Computed values

r2SCAN meta-GGA run on Sc2MgSi2 (space group P4/mbm) finished: shear modulus = 71 GPa, Young modulus = 169 GPa
r2SCAN meta-GGA run on CuIrTaO₆ (space group #102) finished: distance to the convex hull = 72 meV/atom, atomization energy per atom = 5.64 eV atom⁻¹, ρ = 9.05 g/cm³, formation energy with SOC = -1.646 eV atom⁻¹, cohesive energy Ec including the spin-orbit interaction = 5.52 eV atom⁻¹